DFT results

B<sub>2</sub>FeTi<sub>2</sub> in No. 65 by r²SCAN → interband ε2 (3 eV) 18, interband ε2 (5 eV) 11
CCoMgRh<sub>2</sub> in No. 123 by r²SCAN → interband ε2 (0.5 eV) 49, interband ε2 (0.75 eV) 35, interband ε2 (1 eV) 30, interband ε2 (1.25 eV) 30, interband ε2 (1.5 eV) 34, interband ε2 (2 eV) 25
Ni<sub>8</sub>P in No. 139 by r²SCAN → interband ε2 (0.5 eV) 98, interband ε2 (0.75 eV) 64, interband ε2 (1 eV) 47, interband ε2 (1.25 eV) 40, interband ε2 (1.5 eV) 35, interband ε2 (2 eV) 21
BaGa<sub>6</sub>Zn in No. 123 by r²SCAN → interband ε2 (0.5 eV) 115, interband ε2 (0.75 eV) 51, interband ε2 (1 eV) 36, interband ε2 (1.25 eV) 33, interband ε2 (1.5 eV) 23, interband ε2 (2 eV) 21
AcGe<sub>2</sub>PaPt<sub>2</sub> in No. 164 by r²SCAN → interband ε2 (0.5 eV) 30, interband ε2 (0.75 eV) 40, interband ε2 (1 eV) 29, interband ε2 (1.25 eV) 25, interband ε2 (1.5 eV) 21, interband ε2 (2 eV) 21
RhSbY in No. 62 by r²SCAN → interband ε2 (3 eV) 12, interband ε2 (5 eV) 9.2
Cu<sub>3</sub>MgSn<sub>4</sub>Sr<sub>2</sub> in No. 115 by r²SCAN → interband ε2 (3 eV) 15, interband ε2 (5 eV) 5.4
GaHf<sub>2</sub>Rh<sub>3</sub> in No. 164 by r²SCAN → interband ε2 (0.5 eV) 57, interband ε2 (0.75 eV) 31, interband ε2 (1 eV) 21, interband ε2 (1.25 eV) 13, interband ε2 (1.5 eV) 12, interband ε2 (2 eV) 9.9